r²SCAN+rVV10 run on Ba6AsSe2Cl3 [C2/m] finished: DOS at the Fermi level = 0.32 per eV per atom
r²SCAN+rVV10 run on MoP(10-10)/ZnSiN2(010) interface (remark: this method failed a lab check: work of separation) finished: W_sep = 1.39 J m⁻²
r²SCAN+U run on C2/c iron(II) metasilicate clinopyroxene finished: elastic tensor component C44 = 67.5 GPa, elastic tensor component C55 = 23.0 GPa, elastic tensor component C66 = 37.1 GPa, elastic tensor component C15 = 28.1 GPa, elastic tensor component C25 = 30.2 GPa, elastic tensor component C35 = 51.2 GPa
r²SCAN+U run on Ac2 Na1 O6 W1 [R-3, rhombohedral] finished: energy above the convex hull = 0.0 meV atom⁻¹, density ρ = 8.95 g/cm3
r²SCAN+rVV10 run on 24R-carborundum [R3m, rhombohedral] finished: computed energy gap = 2.05 eV; vs measured: band gap = 2.73 eV (24R, indirect, exciton energy gap, free-exciton binding energy not added, low temperature, optical absorption and luminescence)
r²SCAN+SOC run on Ba1 Mg1 Pd2 Zn2 [P-3m1, trigonal], +1% equibiaxial strain in (11-20) finished: average volume per atom = 21.7 Å³/atom
HSE06 hybrid DFT run on H4 Mg1 Rb2 [I4/mmm, tetragonal] finished: ΔEf = -0.26 eV atom⁻¹
r2SCAN meta-GGA run on Na2HgIn3 [Pmm2] finished: DOS at EF with SOC = 0.32 per eV per atom
r2SCAN meta-GGA run on Cu1 S3 Y4 [Cmmm, orthorhombic] finished: plasma energy = 3.10 eV, root mean square (RMS) electron velocity on the Fermi surface = 3.46 ×10⁵ m/s, electrical resistivity times electron MFP = 20.1 ×10⁻¹⁶ Ω m², ωp,min = 2.87 eV, plasma frequency along the direction where it is highest = 3.42 eV, ρ × λ (best axis) = 17.5 ×10⁻¹⁶ Ω m²
r2SCAN meta-GGA run on Al2 Pd1 Y1 [Cmcm, orthorhombic] finished: principal component of the electric field gradient at the aluminum site = 1.96 ×10²¹ V/m², ηQ(Al) = 0.23, absolute value of eQV_zz/h at the aluminum nucleus = 6.94 MHz, highest zero-field quadrupole resonance frequency of the Al nuclei = 2.06 MHz
r2SCAN meta-GGA run on CaAg3F6 [C2/m] finished: largest atomic magnetic moment = 0.35 μ_B, net magnetization = 0.00 T, E(lowest non-FM order) − E(FM) = -3.3 meV per magnetic atom
r²SCAN+rVV10 run on Au1 Ba2 N1 Rh1 [P4/mmm, tetragonal] finished: principal component of the electric field gradient at the barium site = -22.6 ×10²¹ V/m², ηQ(Ba) = 0.10, absolute value of eQV_zz/h at the barium nucleus = 129 MHz, highest zero-field quadrupole resonance frequency of the Ba nuclei = 64.6 MHz, principal component of the electric field gradient at the rhodium site = -19.3 ×10²¹ V/m², ηQ(Rh) = 0.00
r2SCAN meta-GGA run on Ca2 Ge3 Si1 Zn4 [P-4m2, tetragonal] finished: average interband ε₂ between 800 and 2500 nm = 14
DFT-LDA run on Ge1 Sb4 Sn1 Te8 [C2/m, monoclinic] (remark: doubtful: the gap is so narrow that the bands may be inverted) finished: harmonic average of the effective mass of holes over crystal directions = 0.081 m0
r2SCAN meta-GGA run on Cl6 Cs1 V1 [F-43m, cubic], S_Cl, 1 out of 24 finished: ⟨dNN⟩ at the dopant site = 2.038 Å, volumetric strain based on volume per atom = 0.355 %
r2SCAN meta-GGA run on ZnAl2O4 spinel [Fd-3m] finished: total (electronic + ionic) dielectric constant = 8.6; vs measured: static permittivity = 8.5 (spinel, ceramic, at microwave frequency)